First-principles data

Ca2LaBiO6 (R-3) was studied in PBEsol+D3(BJ) (remark: doubtful: it includes the strain energy of another functional's geometry), where its formation energy equals -2.50 eV/atom.
C₁₆H₂₈Cl₆MnN₄ (P-1) was studied in r2SCAN+rVV10, where its elastic constant (C45) equals 2.8 GPa, its elastic constant (C46) equals 0.2 GPa and its elastic constant (C56) equals 1.5 GPa.
the SiGe(110) [F-43m]/AlInN₂(100) [Pmc2₁] [wurtzite (11-20)] interface was studied in r2SCAN+rVV10, where its work of separation equals 2.14 J/m², its shortest distance across equals 1.71 Å and its interface dipole equals 1.08 eV.
LiSr2PuO6 (P21/c) was studied in r2SCAN+U, where its mean Bader charge (Li) equals 0.91 e, its mean Bader charge (Sr) equals 1.64 e, its mean Bader charge (Pu) equals 2.66 e and its mean Bader charge (O) equals -1.14 e.
Within r2SCAN shifted to the HSE06 gap, NaBe₄SbO₇ (P6₃mc) is found to have an onset of direct absorption at 1 per μm of 6.24 eV, a calculated onset above band gap of 0.53 eV, an onset of direct absorption at 10 per μm of 6.68 eV, a direct absorption at 589 nm of 0.00 per μm and an efficiency of an ideal solar cell 0.5 μm thick by direct absorption of 0.0 %.
Sr₃Co₂Ga₃ (C2/m) was studied in r2SCAN meta-GGA, where its electrons per atom (filled shells, Co 3d) equals 7.9, its band centre from the Fermi level (filled shells, Co 3d) equals -2.08 eV, its electrons per atom (filled shells, Ga 4s) equals 1.6, its band centre from the Fermi level (filled shells, Ga 4s) equals -5.99 eV, its electrons per atom (filled shells, Ga 4p) equals 2.7 and its band centre from the Fermi level (filled shells, Ga 4p) equals -1.64 eV.
Sr2LuAsO6 (C2/m) was studied in MACE-MPA-0 (machine-learned potential), where its volume equals 12.9 Å³/atom.
Rb3Tm2BiS6 (C2/m) was studied in r2SCAN+rVV10, where its electrons per atom (filled shells, Rb 4p) equals 6.0, its band centre from the valence band top (filled shells, Rb 4p) equals -10.37 eV, its electrons per atom (filled shells, Tm 5d) equals 1.8, its electrons per atom (filled shells, Bi 6s) equals 2.0, its band centre from the valence band top (filled shells, Bi 6s) equals -9.34 eV and its electrons per atom (filled shells, Bi 6p) equals 2.1.
OsOBr2 (Immm) was studied in r2SCAN+rVV10 shifted to the HSE06 gap, where its refractive index at long wavelengths equals 3.96, its electronic permittivity equals 15.7, its birefringence at long wavelengths equals 3.552, its birefringence at 589 nm equals 1.918 and its onset of direct absorption at 1 per μm equals 1.79 eV.
BaGa₄Se₇ (Pc) was studied in HSE06 hybrid DFT, where its magnetic moment equals 0.00 μB/atom.
Within r2SCAN meta-GGA, HfV2Pd9 (I4/mmm) is found to have a nearest neighbours (Pd–Pd) of 2.73 Å, a nearest neighbours (V–Pd) of 2.74 Å and a nearest neighbours (Hf–Pd) of 2.78 Å.
Within r2SCAN meta-GGA, La2NiIr3 (R-3m) is found to have a nearest neighbours (Ni–Ir) of 2.64 Å and a nearest neighbours (La–Ir) of 3.06 Å.
Within r2SCAN meta-GGA, Hf₄CuInN₂ (P-6m2) is found to have a formation energy of -1.03 eV/atom.
LaNiIrAs₂ (P4/nmm) was studied in r2SCAN meta-GGA, where its bulk modulus equals 145 GPa.
LiLa(CO₃)₂ (C2/c) was studied in r2SCAN shifted to the HSE06 gap, where its refractive index at long wavelengths equals 1.69, its electronic permittivity equals 2.85, its refractive index at 589 nm equals 1.70, its birefringence at long wavelengths equals 0.145, its birefringence at 589 nm equals 0.150 and its Abbe number equals 65.
Within r2SCAN meta-GGA, Sm₃Ru₄Ge₁₃ (Pm-3n) is found to have a shear modulus of 60.4 GPa, a Young's modulus of 155 GPa, a Poisson ratio of 0.28, a density of 8.07 g/cm³, a hydrostatic bulk modulus of 119 GPa and a universal anisotropy index of 0.00.
Within r2SCAN+rVV10, Mg₂GeBi (R3m) is found to have a resistivity times mean free path along worst axis of 24.2 ×10⁻¹⁶ Ω m².
Within DFT (PBEsol), CaPdO₃ (Cmcm) is found to have a bulk modulus of 158 GPa.
A slab model of the (111) surface of IrRh₃ (film thickness ~11 Å) was studied in r2SCAN meta-GGA, where its work function equals 5.25 eV.
Within r2SCAN+rVV10, AgCdAlTe₃ (Cm) is found to have an energy above hull of 20 meV/atom, a cohesive energy of 3.04 eV/atom, a density of 5.50 g/cm³ and a formation energy with spin-orbit coupling of -0.409 eV/atom.
Ti8Fe3Ag (P4/mmm) was studied in EAM (force field), where its lowest optical phonon at the zone centre (negative if imaginary) equals 58.24 cm⁻¹.
SnTiVN₄ (Cmc2₁) was studied in PET-OMat-S (machine-learned potential), where its formation energy equals -0.54 eV/atom.
Within HSE06 hybrid DFT, LiCu3MnSe4 (P-43m) is found to have a calculated gap of one spin of 3.14 eV.
In0.1875Al0.125Ga0.6875As/Al0.8125Ga0.1875As0.8125Sb0.1875 on GaAs(001) was studied in HSE06 + SOC, where its electron barrier from the first layer into the second equals 0.164 eV, its hole barrier from the first layer into the second equals 0.133 eV, its calculated first layer's gap equals 1.23 eV and its calculated second layer's gap equals 1.53 eV.
Within r2SCAN+rVV10, Rb₃CePu₂S₆ (C2/m) is found to have a formation energy of -2.01 eV/atom.
TiOCl (Pmmn) was studied in r2SCAN+U+rVV10 shifted to the HSE06 gap, where its refractive index at long wavelengths equals 1.97, its electronic permittivity equals 3.88, its refractive index at 589 nm equals 2.03, its birefringence at long wavelengths equals 0.063, its birefringence at 589 nm equals 0.089 and its onset of direct absorption at 1 per μm equals 3.04 eV.
Electrons in Mg2NF (I41/amd) was studied in HSE06 + SOC, where its Seebeck coefficient at 900 K (doping 1e+18 per cm³) equals -487 μV/K, its Seebeck coefficient at 900 K (doping 1e+19 per cm³) equals -292 μV/K and its Seebeck coefficient at 900 K (doping 1e+20 per cm³) equals -120 μV/K.
The (001) face of Hf₅ZrN₃ (C2/m) was studied in r2SCAN meta-GGA, where its surface energy equals 2.14 J/m2.
Within r2SCAN meta-GGA, the (0001) face of TlPbIn₉Hf₃(BO₃)₁₄ (R3) is found to have a surface energy of 0.17 J/m2.
Within r2SCAN+rVV10, Cs2PbTeSe (P21/m) is found to have an energy above hull of 28 meV/atom, a cohesive energy of 2.99 eV/atom, a density of 4.71 g/cm³ and a formation energy with spin-orbit coupling of -1.000 eV/atom.
Within r2SCAN meta-GGA, BaPd4P2 (P42/mnm) is found to have an electrons per atom (filled shells, Ba 5p) of 6.0, a band centre from the Fermi level (filled shells, Ba 5p) of -13.05 eV, an electrons per atom (filled shells, Pd 4d) of 9.3, a band centre from the Fermi level (filled shells, Pd 4d) of -3.13 eV, an electrons per atom (filled shells, P 3p) of 3.8 and a band centre from the Fermi level (filled shells, P 3p) of -3.86 eV.
Sr₂Pd₄Zn₃Al (P-4m2) was studied in r2SCAN meta-GGA, where its reflectance (450 nm) equals 54 %, its reflectance (550 nm) equals 68 %, its reflectance (633 nm) equals 69 % and its reflectance (650 nm) equals 69 %.